Calculated properties

formula	space group	method	result
Ti4AuGeC2	P-6m2, #187	r2SCAN	energy above hull 34 meV/atom; cohesive energy 5.97 eV/atom; states at Fermi level 0.59 per eV per atom; unenhanced Sommerfeld coefficient 11.12 mJ/(mol K²); density 7.42 g/cm³; formation energy with spin-orbit coupling -0.824 eV/atom
AsTe	P-3m1, #164	r²SCAN+rVV10	energy above hull 37 meV/atom; cohesive energy 2.75 eV/atom; states at Fermi level 0.04 per eV per atom; unenhanced Sommerfeld coefficient 0.20 mJ/(mol K²); density 6.29 g/cm³; formation energy with spin-orbit coupling 0.034 eV/atom
Cu4Al	-	r2SCAN	volume change on forming from the elements -1.20 %; heat of formation -60.10 kJ/mol; energy above competing phases 17.80 kJ/mol
yttrium copper gold oxide (Y2CuAuO4)	P-6m2, #187	r2SCAN	isochoric heat capacity (50 K) 45.6 J/(mol K); isochoric heat capacity (100 K) 84.8 J/(mol K); isochoric heat capacity (200 K) 136.8 J/(mol K); isochoric heat capacity (298 K) 163.2 J/(mol K); isochoric heat capacity (600 K) 188.8 J/(mol K); isochoric heat capacity (1000 K) 195.2 J/(mol K)